DFT results

Rb₂IrBr₂Cl₄ (I4/mmm, No. 139)
functional: r2SCAN+rVV10
rubidium electric field gradient (V_zz): -0.07 ×10²¹ V/m²
absolute value of the nuclear quadrupole coupling constant of rubidium: 0.211 MHz
highest Rb NQR frequency: 0.105 MHz
bromine electric field gradient (V_zz): 41.6 ×10²¹ V/m²
asymmetry parameter η of the Br EFG tensor: 0.00

CaAg₄In₂Ga (R3̄m, No. 166)
functional: r²SCAN
calcium electric field gradient (V_zz): -0.03 ×10²¹ V/m²
indium electric field gradient (V_zz): 10.9 ×10²¹ V/m²
asymmetry parameter η of the In EFG tensor: 0.00
absolute value of the nuclear quadrupole coupling constant of indium: 204 MHz
highest In NQR frequency: 34.1 MHz
gallium electric field gradient (V_zz): 1.00 ×10²¹ V/m²